Calculated properties

## MoYSi in P4/nmm, No. 129
SevenNet-0 (machine-learned potential) results
conventional cell volume (Z = 2): 117.3 Å³

## Ga2CdSe2 in R-3m, No. 166
MS-PBEl results
remark: doubtful: it relaxed to a cell whose proportions differ from the given one's by over 8%
unit cell volume (hexagonal axes, Z = 3): 444.5 Å³

## AgAuPt2 in C2/m, No. 12
PBEsol results
conventional cell volume: 126.0 Å³
number of atoms in the cell: 8
volume per atom: 15.76 Å³

## BeCr2O4 in Pnma
r2SCAN results
unit cell volume: 252.3 Å³
number of atoms in the cell: 28
volume per atom: 9.010 Å³

## PuAg2LaO2Se2 in P4mm, No. 99
r2SCAN results
unit cell volume: 156.5 Å³
number of formula units Z: 1

## Ti4GaC2S in P-6m2
r2SCAN+rVV10 results
volume of the unit cell: 103.7 Å³
number of atoms in the cell: 8

## Ti4Nb3ZrGe4 in Amm2, No. 38
HISS results
unit cell volume (Z = 2): 395.0 Å³

## W2Ti in P-3m1, No. 164
LDA results
volume of the conventional unit cell (Z = 1): 45.73 Å³

## Sn2Cs4Te7 in C2/c, No. 15
r2SCAN+rVV10 results
volume of the conventional unit cell (52 atoms): 2371 Å³
volume per atom: 45.59 Å³

## Sn2CN4 in Aea2
PBEsol results
conventional cell volume: 532.5 Å³
number of formula units Z: 4

## AlZn2Ba2 in C2/m, No. 12
r2SCAN results
volume of the unit cell (20 atoms): 596.4 Å³

## Zr4HfN in C2/c, No. 15
r2SCAN results
conventional cell volume: 478.1 Å³
number of formula units Z: 4

## C2ClNO in P-1, No. 2
HSE06+D3(BJ) results
unit cell volume: 183.0 Å³
number of atoms in the cell: 10

## VNa3As2Cl2 in Fmm2, No. 42
PBE results
cell volume V: 947.3 Å³
number of formula units Z: 4

## Al7Ni3 in Im-3m, No. 229
PBE results
conventional cell volume (Z = 4): 590.8 Å³
volume per atom: 14.77 Å³

## rhombohedral BaTiO3 in R3m
LDA results
volume of the conventional unit cell (hexagonal axes, 15 atoms): 185.5 Å³

## CaMgW2O8 in I-4
PET-OMAD-S (machine-learned potential) results
cell volume V (Z = 2): 283.5 Å³
volume per atom: 11.81 Å³

## Pd25Hf5Te8 in I4/m, No. 87
r2SCAN results
unit cell volume: 1613 Å³
number of formula units Z: 2

## W2SSeTe2 in P3m1
r2SCAN+rVV10 results
volume of the unit cell: 133.7 Å³
number of atoms in the cell: 6

## AlY2LaO6 in Cm, No. 8
MACE-MPA-0+D3(BJ) (machine-learned potential) results
unit cell volume: 273.8 Å³
number of formula units Z: 2
volume per atom: 13.69 Å³

## Pb5S2SeTe2 in I4mm, No. 107
MACE-MPA-0 (machine-learned potential) results
cell volume V (20 atoms): 634.6 Å³

## 2H-CuScO2
rigid-ion Morse (force field) results
unit cell volume (8 atoms): 101.8 Å³

## ThLi2As2 in P-3m1, No. 164
PET-OMat-S (machine-learned potential) results
volume of the conventional unit cell: 112.1 Å³
number of formula units Z: 1

## Hg4Na3Rb in Pmma, No. 51
r2SCAN results
unit cell volume: 478.9 Å³
number of formula units Z: 2